Simulation summary

Sc6Zn2AlIn3 in I4mm / PET-MAD-S 1.6 (machine-learned potential) / V/N 20.6 Å³ per atom
V6MnGa in Amm2 / DFT (r2SCAN) / nearest-neighbour V–V distance 2.51 Å / minimum V–Mn interatomic distance 2.55 Å / minimum V–Ga interatomic distance 2.58 Å
Ni3Mg2O8 in No. 186 / r²SCAN+U / energy separation between the two highest valence bands 0.00 eV
In5Rh6Ti in No. 65 / DFT (r2SCAN) / shear modulus μ 66.5 GPa / E-modulus 177 GPa / Poisson's ratio ν 0.33 / D_calc 10.6 g/cc / bulk modulus −V(∂P/∂V) 177 GPa / universal anisotropy index A^U 0.93
SnCdCs2F6 in No. 123, Mössbauer signal from 119Sn nuclei / DFT (r2SCAN) / Sn isomer shift relative to CaSnO3 or SnO2 4.44 mm/s / Sn Mössbauer ΔEQ -0.53 mm/s / electric field gradient (EFG) Vzz at tin nuclei 6.36 ×10²¹ V/m² / asymmetry parameter of the electric field gradient at Sn 0.00
HgCdS2 in P-4m2 / r²SCAN+rVV10 and r²SCAN / longitudinal e_max 0.65 C/m2 / maximum longitudinal piezoelectric strain coefficient 14.8 pC/N / maximum shear piezoelectric charge constant 28.2 pC/N / unsigned hydrostatic piezo coefficient dh 0.0 pC/N / highest longitudinal piezoelectric coefficient g 101 mV m/N / highest thickness coupling coefficient k_t² 3.3 %
ZnPtTeO6 in P42nm, at 300 K / DFT (r2SCAN) / κL along a 16 W m-1 K-1 / b-direction phonon thermal conductivity kph 16 W m-1 K-1 / c-axis lattice thermal conductivity 20 W m-1 K-1
SrIrAgGe in P4/nmm / DFT (r2SCAN) / intensity reflection coefficient at 450 nm 42 % / intensity reflection coefficient at 550 nm 46 % / intensity reflection coefficient at 633 nm 54 % / intensity reflection coefficient at 650 nm 56 %
AlHf2TaB8 in No. 191 / PET-OMAD-S (machine-learned potential) / bulk modulus K 228 GPa
Cu2TlRb2Cl6 in No. 2 / r²SCAN+rVV10 / magnitude of the Cu spin magnetic moment with spin-orbit coupling 0.32 Bohr magnetons / total spin magnetization with SOC 0.99 μB per formula unit
Nd3LaRb4Se8 in No. 166 / hybrid DFT (HSE06) (remark: 4f levels left out) / theoretical band gap Eg 2.73 eV
C11H11N3O4 in No. 2 / r²SCAN+rVV10 / stiffness matrix element C24 6.6 GPa / stiffness matrix element C25 1.8 GPa / stiffness matrix element C26 -0.3 GPa / stiffness matrix element C34 10.3 GPa / stiffness matrix element C35 2.9 GPa / stiffness matrix element C36 1.0 GPa
VHfO4 in No. 109, (110)-oriented surface, top layer O, then O and HfV / r²SCAN+U / shift of the outer O atoms toward the vacuum, relative to the slab midplane -0.04 Å
TaTiGe in No. 139 / DFT (PBEsol) / average DOS within approximately ±0.2 eV of the Fermi level 0.568 states/eV per atom
BaPdI4O12 in No. 1 / DFT (r2SCAN) (remark: signs depend on the cell's orientation) / piezoelectric strain coefficient d21 0.4 pC/N / piezoelectric strain coefficient d22 -2.2 pC/N / piezoelectric strain coefficient d23 -8.2 pC/N / piezoelectric strain coefficient d24 10.8 pC/N / piezoelectric strain coefficient d25 22.6 pC/N / piezoelectric strain coefficient d26 -26.6 pC/N
SnPtCa2O6 in No. 14, electron trapped by its own lattice distortion / DFT (r2SCAN) / trapping energy 0.21 eV / trap level below the conduction band edge 1.04 eV / strain energy of the distorted lattice 0.83 eV
Ti2ZnSe4 in No. 227 / DFT (r2SCAN) / real part ε1 of the complex permittivity for 633 nm light 10 / imaginary dielectric function ε2(633 nm) 2.7
Ba3Sc4O9 in R-3, electrons / HSE06 + SOC / Seebeck coefficient (1e+18 cm⁻³ doping, 600 K) -757 uV/K / Seebeck coefficient (1e+19 cm⁻³ doping, 600 K) -558 uV/K / Seebeck coefficient (1e+20 cm⁻³ doping, 600 K) -360 uV/K / Seebeck coefficient (1e+21 cm⁻³ doping, 600 K) -161 uV/K
Al3InP2SbAs in No. 8 / DFT (r2SCAN) / D_calc 3.874 g/cc / average nearest-neighbour interatomic distance 2.435 Å / lattice parameter along the a axis 13.53 Å / unit-cell edge length b 4.102 Å / lattice constant c 7.126 Å / β angle of the conventional unit cell 99.98 deg
I-WCu2S4 in No. 121 / r²SCAN and r²SCAN+rVV10 / highest polar LO phonon frequency 456 cm^-1
SnSc2Tl2S6 in No. 12 / r²SCAN+rVV10 / effective hole mass along a direction tilted 3° from the normal to the a–b plane 0.26 m_0 / hole effective mass mh* at 3° from [100] 1.0 m_0 / mh* along b 3.1 m_0
VCr3B2 in Fmm2, -0.8% uniaxial strain along [001] / DFT (r2SCAN) / softest optical mode frequency at q = 0 (negative if unstable) -168.6 cm^-1
Pt9RhLa2 in No. 65 / DFT (r2SCAN) / electric field gradient (EFG) Vzz at lanthanum nuclei 14.1 ×10²¹ V/m² / asymmetry parameter of the electric field gradient at La 0.07 / La quadrupolar coupling magnitude 70.3 MHz / highest La NQR frequency 15.1 MHz
crystalline Ti3MoC4 in contact with a-HfO2, with 4.5 interfacial O atoms per nm² / r²SCAN with HSE06 band edges (remark: a learned potential made the glass; doubtful) / Schottky barrier height for holes 4.243 eV